According to r2SCAN meta-GGA, Hf3In4 (P4/mbm, no. 127) has a unscreened plasma energy of free electrons of 2.26 eV, a least unscreened plasma energy over polarisations of 2.05 eV, a lowest plasmon of 13.80 eV, a sunlight absorbed by an opaque piece of 41 %, a daylight through a 10 nm film of 16 % and a width of hyperbolic range of 0.00 eV. According to r2SCAN+U+rVV10, K2MnInCl6 (P-1) has an electrons per atom (filled shells, K 3p) of 6.0, a band centre from the valence band top (filled shells, K 3p) of -13.22 eV, an electrons per atom (filled shells, Mn 3d) of 5.2, a band centre from the valence band top (filled shells, Mn 3d) of -3.83 eV, an electrons per atom (filled shells, In 5s) of 1.4 and a band centre from the valence band top (filled shells, In 5s) of -3.58 eV.